DFT results

We ran DFT-r2SCAN on Y3ScZn8 in R3m and found that its minimum Zn–Zn interatomic distance is 2.66 Å, its nearest-neighbour Y–Zn distance is 3.07 Å and its nearest-neighbour Sc–Zn distance is 3.08 Å.